DFT-r2SCAN run on bismuth(III) sulfide (Bi2S3) (R-3c, rhombohedral), +1.6% uniaxial strain along [0001] finished: lowest optical phonon at the zone centre (negative if imaginary) = 37.38 cm⁻¹
PET-MAD-S 1.6 (machine-learned potential) run on Co2RhNi3Mg6 (Immm, orthorhombic), +2% biaxial strain in the (001) plane finished: lowest optical phonon at the zone centre (negative if imaginary) = 62.67 cm⁻¹
HISS run on InSnSb2 (R-3m) finished: lowest optical phonon at the zone centre (negative if imaginary) = 79.98 cm⁻¹
DFT-PBEsol run on MoPt2Au2 (P-3m1, trigonal), -1% uniaxial strain along [1-100] finished: lowest optical phonon at the zone centre (negative if imaginary) = 31.61 cm⁻¹
DFT-r2SCAN run on B2 PdIn, +1.6% uniaxial strain along [110] finished: lowest optical phonon at the zone centre (negative if imaginary) = 130.8 cm⁻¹
SevenNet-l3i5 (machine-learned potential) run on HgSn2ZnS4 (C2/m) finished: lowest optical phonon at the zone centre (negative if imaginary) = -72.51 cm⁻¹
DFT (LDA) run on B8 aluminium phosphide finished: lowest optical phonon at the zone centre (negative if imaginary) = 189.2 cm⁻¹
DFT-r2SCAN run on CsKAuBi (Ama2, orthorhombic) finished: lowest optical phonon at the zone centre (negative if imaginary) = 28.28 cm⁻¹
PET-OMAD-S+D3(BJ) (machine-learned potential) run on SnGeSe4 (C2/m), +1.5% biaxial strain in the (100) plane, other dimensions held (remark: doubtful: it relaxed to a cell whose proportions differ from the given one's by over 8%) finished: lowest optical phonon at the zone centre (negative if imaginary) = 62.83 cm⁻¹
HISS run on δ-Pd2Al3 (P-3m1) finished: lowest optical phonon at the zone centre (negative if imaginary) = 152.8 cm⁻¹
HISS run on Zn3SnS4 (P4/mmm, tetragonal) finished: lowest optical phonon at the zone centre (negative if imaginary) = -138.4 cm⁻¹
MACE-MPA-0 (machine-learned potential) run on La2AgCuSi2 (P-6m2, hexagonal) finished: lowest optical phonon at the zone centre (negative if imaginary) = 73.99 cm⁻¹
MACE-MPA-0 (machine-learned potential) run on Ge3SnO6 (R-3, rhombohedral) finished: lowest optical phonon at the zone centre (negative if imaginary) = -29.93 cm⁻¹
PET-OMAD-S (machine-learned potential) run on KNa2P (Pmmn, orthorhombic), -0.75% biaxial strain in the (001) plane finished: lowest optical phonon at the zone centre (negative if imaginary) = 58.48 cm⁻¹
PET-OMat-S (machine-learned potential) run on YCrO3 (R-3c), on the lattice of LaCrO3 finished: lowest optical phonon at the zone centre (negative if imaginary) = -137.5 cm⁻¹
DFT-r2SCAN run on lithium orthoniobate (Li3NbO4) (I4/mmm, tetragonal), at 3 GPa finished: lowest optical phonon at the zone centre (negative if imaginary) = -88.49 cm⁻¹, mean electronic relative permittivity = 4.546, long-wavelength refractive index (mean over directions) = 2.132
SevenNet-l3i5 (machine-learned potential) run on HfTa2NbC4 (P4/mmm, tetragonal) finished: lowest optical phonon at the zone centre (negative if imaginary) = 94.02 cm⁻¹
DFT-HSE06 run on TiNbGaAl (Pmmm, orthorhombic) finished: lowest optical phonon at the zone centre (negative if imaginary) = 169.2 cm⁻¹
PET-MAD-S 1.6 (machine-learned potential) run on Ca3MgAg2 (P4/mmm, tetragonal) finished: lowest optical phonon at the zone centre (negative if imaginary) = 61.45 cm⁻¹
DFT-PBEsol run on Rb4OCl2 (I4/mmm, tetragonal) finished: lowest optical phonon at the zone centre (negative if imaginary) = -25.33 cm⁻¹
r2SCAN+rVV10 run on Pb3SnS4 (Amm2, orthorhombic) finished: lowest optical phonon at the zone centre (negative if imaginary) = -50.44 cm⁻¹
SevenNet-0 (machine-learned potential) run on NiBiTe (Pmn2_1, orthorhombic) finished: lowest optical phonon at the zone centre (negative if imaginary) = 35.74 cm⁻¹
DFT-HSE06 run on TaPd2Cu (I4/mmm, tetragonal) finished: lowest optical phonon at the zone centre (negative if imaginary) = 140.5 cm⁻¹
HSE06+D3 run on AsOF (P-1) finished: lowest optical phonon at the zone centre (negative if imaginary) = 84.73 cm⁻¹